Computed values

Crystal  Space group  Functional  Chain binding energy [meV/Å]
AlPS4  P-42c, tetragonal  r2SCAN+rVV10  116
CrO3  Ama2  r2SCAN+rVV10  137